Within r2SCAN, MgPt5As (P4/mmm, no. 123) is found to have a formation energy of -0.53 eV per atom.